- ordered Au2Sn0.5Si0.5Bi2 (space group Pm): HSE06 unit-cell volume 262.6 Å³, number of atoms in the cell 10
- LaCu2In3 (space group P6/mmm): r²SCAN unit-cell volume 128.5 Å³, number of atoms in the cell 6
- MnWBr5 (space group C2/m): r²SCAN+U+rVV10 unit-cell volume 841.4 Å³, number of formula units Z 4, volume per atom 30.05 Å³
- Hf3TiS4Se4 (space group P-3m1): r²SCAN+D3(BJ) unit-cell volume 274.7 Å³, number of formula units Z 1, volume per atom 22.89 Å³
- Zn2HfO4 (space group Cmmm): PBEsol unit-cell volume 164.9 Å³, number of formula units Z 2
- Pb2Ti3O8 (space group C2/m): r²SCAN unit-cell volume (26 atoms) 361.1 Å³, volume per atom 13.89 Å³
- GaCrGeS5 (space group P-1): r²SCAN+rVV10 unit-cell volume 708.8 Å³, number of atoms in the cell 32, volume per atom 22.15 Å³
- TlPtAsO6 (space group P312): PBEsol unit-cell volume 106.0 Å³, number of atoms in the cell 9